DFT results

BN₃Zr₄ in Cmcm; r2SCAN+rVV10; net moment 0.00 μB/formula unit
η-Mn3N2 in I4/mmm; r2SCAN; net moment 0.00 μB/formula unit
CrPd₁₂Y₃ in P4/mmm; r2SCAN; net moment 0.00 μB/formula unit
NaNb₂Se₄ in P3̄m1; r2SCAN; net moment 0.00 μB/formula unit
Hg₂O₄Ti in Fddd; r2SCAN+rVV10; net moment 0.00 μB/formula unit
SbSc₃Se₆ in C2/m; r2SCAN+rVV10; net moment 0.00 μB/formula unit
MnO₃Sr₂ in Immm; PBEsol; net moment 3.17 μB/formula unit
Fe₃Si₄ in C2/m; r2SCAN (remark: other calculations of this phase find no net moment); net moment 4.79 μB/formula unit
FeCu2 in Fmmm; PBEsol (remark: not the ground state); net moment 0.00 μB/formula unit
Cl₆K₂Mn in Fm3̄m; r2SCAN+U; net moment 0.00 μB/formula unit
Ba₅In₄S₇Te₄ in Imm2; r2SCAN; net moment 0.00 μB/formula unit
Co₄Ge₂Hf₃Si₂ in Immm; r2SCAN; net moment 2.01 μB/formula unit
Ga₂GeN₄Zn in Pmn2₁; r2SCAN; net moment 0.00 μB/formula unit
Mn2Fe in Cm; r2SCAN; net moment 0.00 μB/formula unit
CuInO₄Zn₂ in P3̄m1; r2SCAN; net moment 0.00 μB/formula unit
La₆NbO₁₂ in R3̄; r2SCAN; net moment 1.00 μB/formula unit
InGaAs2 in P-42c; r2SCAN+rVV10; net moment 0.00 μB/formula unit
BNi₃Zn in Pm3̄m; r2SCAN; net moment 0.00 μB/formula unit
B₂C₂Ca in I4/mcm; r2SCAN+rVV10; net moment 0.00 μB/formula unit
β-pyrochlore KO₆Os₂; LDA; net moment 0.00 μB/formula unit
ISSb in P3m1; r2SCAN+rVV10; net moment 0.00 μB/formula unit
IrO₃Sr in Cmcm; PBE; net moment 0.48 μB/formula unit
Al₈Fe₇ in Cmmm; r2SCAN; net moment 1.40 μB/formula unit
FePd3Ni12 in P4/mmm; PBEsol (remark: another spin order may be lower); net moment 11.72 μB/formula unit